compound, symmetry, theory, result
MgMoPd6, No. 123, SG4, density of states within about 0.2 eV of the Fermi level 0.507 states/eV per atom
manganese(II) metasilicate, No. 60, r²SCAN+U, highest phonon frequency 1106 cm-1; mean phonon frequency 450 cm-1; Debye temperature of the mean phonon frequency 864 K; widest phonon gap 128 cm-1; zero point energy 83.7 meV/atom; isochoric specific heat at 298 K 0.651 J/(g K)